compound	space group	functional	remark	result	observed
amorphous W63B37	-	DFT-r2SCAN	a learned potential made the glass	vibrational entropy at 300 K 3.15 k_B per atom; zero-point energy per atom 55.3 meV per atom	-
Cr₃S₄	#227	DFT-r2SCAN	-	E_above_hull 24 meV per atom; energy of cohesion 4.18 eV/atom; DOS(EF) 0.34 per eV per atom; bare electronic specific heat coefficient γ 5.53 mJ/(mol K²); density 3.71 g/cm^3	Cr3S4 (C2/m): density 4.158 g/cm³ (x-ray)
ordered In₀.₂Al₀.₈Sb	#82	DFT-r2SCAN	-	wavenumber of the lowest-lying optical phonon at the Brillouin zone centre (negative if imaginary) 69.14 cm⁻¹; isotropically averaged linear thermal expansion coefficient (TEC) at 300 K 4.707 ×10⁻⁶ K⁻¹; thermodynamic Grüneisen parameter γth at 300 K 0.602; CP(T = 300 K) 46.14 J/(mol K); entropy at 298.15 K 68.68 J/(mol K)	-
Sc₂FeIn	#123	DFT-r2SCAN	-	E_above_hull 83 meV per atom; energy of cohesion 4.08 eV/atom; DOS(EF) 0.64 per eV per atom; bare electronic specific heat coefficient γ 6.04 mJ/(mol K²); density 5.56 g/cm^3	-
TiAg	#123	PBEsol+DMFT	-	electronic heat capacity coefficient 8.470 mJ/(mol K²)	-
NiAgIn	#74	PBEsol+DMFT	-	electronic heat capacity coefficient 3.543 mJ/(mol K²)	-
Y₂CuSiI₂	#156	r2SCAN+rVV10	-	E_above_hull 0.0 meV per atom; energy of cohesion 4.61 eV/atom; DOS(EF) 0.47 per eV per atom; bare electronic specific heat coefficient γ 6.66 mJ/(mol K²); density 5.33 g/cm^3; formation energy per atom including spin-orbit coupling -1.181 eV/atom	-
amorphous Al₀.₅₉Si₀.₂₆Zr₀.₁₅O₁.₇₁	-	r2SCAN+rVV10	a learned potential made the glass	vibrational entropy at 300 K 1.70 k_B per atom; zero-point energy per atom 91.4 meV per atom	-